crystal, symmetry, method, plasma frequency [eV], rms Fermi velocity [×10⁵ m/s], resistivity times mean free path [×10⁻¹⁶ Ω m²], lowest plasma frequency [eV], highest plasma frequency [eV], resistivity times mean free path along best axis [×10⁻¹⁶ Ω m²]
Ti2Co2Ga, Immm, DFT-r2SCAN, 3.39, 3.19, 15.4, 2.71, 3.98, 12.4